Calculated properties

Crystal	Space group	Theory	Remark	Result
Ti2NbWCo8	Pmm2, no. 25	r2SCAN meta-GGA	doubtful; another spin order may be lower	total spin moment 11.33 μB/formula unit
Zr2TiPt	P4/mmm, no. 123	r2SCAN meta-GGA	-	M_tot per f.u. 0.00 μB
Cs2AuSn	I-42m, no. 121	r2SCAN meta-GGA	-	total spin moment per formula unit 0.00 μB
Ag3Mg2USe6	C2/m	r2SCAN meta-GGA	-	M_tot per f.u. 0.00 μB
Y2Ga3Ge	Pmm2	r2SCAN meta-GGA	-	total magnetic moment 0.00 μB per formula unit
Sr6Mg2N	Fm-3m, no. 225	r2SCAN meta-GGA	-	net magnetic moment 1.21 μB per formula unit
chalcopyrite AgGaSe2	I-42d	HSE06 hybrid DFT	-	total spin moment 0.00 μB/formula unit
CsLa2Te3	R3m, no. 160	r2SCAN meta-GGA	-	M_tot per f.u. 0.00 μB
FeCo5Al4	P4/mmm	HSE06 hybrid DFT	-	total spin moment per formula unit 6.12 μB
inverse spinel CoGa2O4	Imma, no. 74	PBE+U	in its own antiferromagnetic order	total magnetic moment 0.00 μB per formula unit
LiPt	P-6m2	DFT (PBE)	-	total spin moment 0.00 μB/formula unit
V3Ni6Ga	P2_1/m, no. 11	r2SCAN meta-GGA	-	total magnetic moment 0.00 μB per formula unit